Simulation summary

At the DFT (PBEsol) level, In₅As₂Sb₃ (Cm) shows a volume of the unit cell of 639.3 Å³ and a number of formula units Z of 2.
At the r²SCAN+rVV10 level, Zr₂Lu₂O₇ (C2/m) shows a volume of the unit cell of 342.3 Å³, a number of atoms in the cell of 22 and a volume per atom of 15.56 Å³.
According to rev-vdW-DF2, Pb₃As₂ (R-3m) has a volume of the unit cell (hexagonal axes) of 439.5 Å³ and a number of formula units Z of 3.
According to PET-MAD-S 1.6 (machine-learned potential), VZrTi₂Ge₂ (P-4m2) has a volume of the unit cell (Z = 1) of 101.0 Å³.
At the r2SCAN meta-GGA level, TcO₃ (P6/mmm) shows a volume of the unit cell of 171.0 Å³, a number of atoms in the cell of 12 and a volume per atom of 14.25 Å³.
At the PET-OMat-S+D3(BJ) (machine-learned potential) level, GaAlAu₂S₄ (I222) shows a volume of the unit cell of 336.1 Å³ and a number of atoms in the cell of 16.
According to r²SCAN+U+rVV10, CrNiF₆ (R-3) has a volume of the unit cell (hexagonal axes, 24 atoms) of 269.8 Å³.
According to PET-OMAD-S (machine-learned potential), InLiB₂C₂ (Imm2) has a volume of the unit cell of 281.4 Å³, a number of formula units Z of 4 and a volume per atom of 11.73 Å³.
According to SevenNet-l3i5 (machine-learned potential), Si₇Ge (P-43m) has a volume of the unit cell (8 atoms) of 166.4 Å³ and a volume per atom of 20.79 Å³.
At the rVV10 level, RbTaSI4 (C2) shows a volume of the unit cell (14 atoms) of 519.0 Å³.
At the HSE06 hybrid DFT level, LaRu2In2B (P4/mmm) shows a volume of the unit cell (Z = 1) of 111.2 Å³.
According to HSEsol, Ca4Al6O13 (I-43m) has a volume of the unit cell of 667.9 Å³ and a number of formula units Z of 2.
At the r²SCAN+rVV10 level, C₂₀H₃₄N₂NiO₁₀ (P-1) shows a volume of the unit cell (Z = 1) of 520.6 Å³.
At the r²SCAN+U+rVV10 level, Cu₂NaK₂Cl₆ (C2/m) shows a volume of the unit cell (Z = 2) of 566.9 Å³ and a volume per atom of 25.77 Å³.
At the DFT (PBEsol) level, Zr₂CaSrN₄ (P4mm) shows a volume of the unit cell of 129.7 Å³, a number of atoms in the cell of 8 and a volume per atom of 16.21 Å³.
At the DFT (PBEsol) level, GaAl₂Pt₃Zr₃ (Amm2) shows a volume of the unit cell of 312.9 Å³ and a number of atoms in the cell of 18.